1. SiNi6Al (P4/mmm): DFT (PBE) unit cell volume 88.47 Å³, number of atoms in the cell 8
2. RhPdBi4 (P4/mmm): DFT (PBEsol) volume of the conventional unit cell (Z = 1) 149.8 Å³
3. Ta2Si2P5 (R3m): r2SCAN+rVV10 volume of the conventional unit cell (hexagonal axes) 495.5 Å³, number of atoms in the cell 27
4. InGa4P5 (I-4m2): DFT (PBEsol) cell volume 422.0 Å³, number of formula units Z 2
5. NaBaTa2O6 (P4/mmm): DFT-LDA unit-cell volume 127.1 Å³, number of atoms in the cell 10, volume per atom 12.71 Å³
6. HfBeB (P-6m2): r2SCAN meta-GGA volume of the conventional unit cell (Z = 1) 33.72 Å³
7. In2AsSe (P4/mmm): r2SCAN meta-GGA unit cell volume 94.92 Å³, number of formula units Z 1, volume per atom 23.73 Å³
8. K2NbCl2Br4 (C2/m): r2SCAN meta-GGA unit cell volume 544.8 Å³, number of atoms in the cell 18